First-principles data

1. Y2CdN (Cmcm, no. 63): r2SCAN meta-GGA magnetization M 0.00 Bohr magnetons per atom